DFT results

Y₂Pd₂Al (C2/c) was studied in r2SCAN, where its formation energy relative to the convex hull equals 24 meV atom⁻¹, its cohesive energy equals 4.90 eV atom⁻¹, its electronic density of states at the Fermi level N(E_F) equals 0.59 per eV per atom, its bare Sommerfeld coefficient equals 6.95 mJ/(mol K²) and its density equals 6.65 g/cm3. Within r2SCAN, Ca₂BN₂ (I4/mmm) is found to have a formation energy relative to the convex hull of 102 meV atom⁻¹, a cohesive energy of 5.11 eV atom⁻¹, an electronic density of states at the Fermi level N(E_F) of 0.31 per eV per atom, a bare Sommerfeld coefficient of 3.70 mJ/(mol K²) and a density of 2.18 g/cm3. Within r2SCAN, PaU₂S₆ (Immm) is found to have a formation energy relative to the convex hull of 0.0 meV atom⁻¹, a cohesive energy of 5.77 eV atom⁻¹, an electronic density of states at the Fermi level N(E_F) of 0.32 per eV per atom, a bare Sommerfeld coefficient of 6.84 mJ/(mol K²), a density of 7.15 g/cm3 and a formation energy with SOC of -1.873 eV atom⁻¹. Within r2SCAN, Hf₄RhPd₃ (Pm) is found to have a formation energy relative to the convex hull of 14 meV atom⁻¹, a cohesive energy of 6.13 eV atom⁻¹, an electronic density of states at the Fermi level N(E_F) of 0.69 per eV per atom, a bare Sommerfeld coefficient of 13.04 mJ/(mol K²), a density of 12.9 g/cm3 and a formation energy with SOC of -0.739 eV atom⁻¹. Within r2SCAN, La2PtSi3 (P6/mmm) is found to have a formation energy relative to the convex hull of 0.0 meV atom⁻¹, a cohesive energy of 5.69 eV atom⁻¹, an electronic density of states at the Fermi level N(E_F) of 0.50 per eV per atom, a bare Sommerfeld coefficient of 7.02 mJ/(mol K²), a density of 7.01 g/cm3 and a formation energy with SOC of -1.098 eV atom⁻¹. CaMgIn (I4/mmm) was studied in r2SCAN, where its formation energy relative to the convex hull equals 51 meV atom⁻¹, its cohesive energy equals 2.43 eV atom⁻¹, its electronic density of states at the Fermi level N(E_F) equals 0.56 per eV per atom, its bare Sommerfeld coefficient equals 3.96 mJ/(mol K²) and its density equals 3.51 g/cm3. Within r2SCAN, Ti₂MnRh (Fm-3m) is found to have a formation energy relative to the convex hull of 52 meV atom⁻¹, a cohesive energy of 5.04 eV atom⁻¹, an electronic density of states at the Fermi level N(E_F) of 0.24 per eV per atom, a bare Sommerfeld coefficient of 2.24 mJ/(mol K²) and a density of 7.62 g/cm3. La₄RhPtAu₂ (P2/m) was studied in r2SCAN, where its formation energy relative to the convex hull equals 37 meV atom⁻¹, its cohesive energy equals 5.15 eV atom⁻¹, its electronic density of states at the Fermi level N(E_F) equals 0.54 per eV per atom, its bare Sommerfeld coefficient equals 10.24 mJ/(mol K²), its density equals 9.20 g/cm3 and its formation energy with SOC equals -0.922 eV atom⁻¹. Within r2SCAN, Y₆NiSe₅ (C2/m) is found to have a formation energy relative to the convex hull of 0.0 meV atom⁻¹, a cohesive energy of 5.30 eV atom⁻¹, an electronic density of states at the Fermi level N(E_F) of 0.28 per eV per atom, a bare Sommerfeld coefficient of 8.0 mJ/(mol K²) and a density of 5.67 g/cm3. Y₅Bi₄Sb (I4/m) was studied in r2SCAN+rVV10, where its formation energy relative to the convex hull equals 2 meV atom⁻¹, its cohesive energy equals 4.66 eV atom⁻¹, its electronic density of states at the Fermi level N(E_F) equals 0.12 per eV per atom, its bare Sommerfeld coefficient equals 2.8 mJ/(mol K²), its density equals 7.55 g/cm3 and its formation energy with SOC equals -1.179 eV atom⁻¹. Sc₄Rh₂Cu (R-3m) was studied in r2SCAN, where its formation energy relative to the convex hull equals 42 meV atom⁻¹, its cohesive energy equals 5.07 eV atom⁻¹, its electronic density of states at the Fermi level N(E_F) equals 0.62 per eV per atom, its bare Sommerfeld coefficient equals 10.22 mJ/(mol K²) and its density equals 5.71 g/cm3. Sr₁₂Ga₆Sn (Im-3) was studied in r2SCAN, where its formation energy relative to the convex hull equals 79 meV atom⁻¹, its cohesive energy equals 2.57 eV atom⁻¹, its electronic density of states at the Fermi level N(E_F) equals 0.76 per eV per atom, its bare Sommerfeld coefficient equals 34.2 mJ/(mol K²), its density equals 3.79 g/cm3 and its formation energy with SOC equals -0.366 eV atom⁻¹.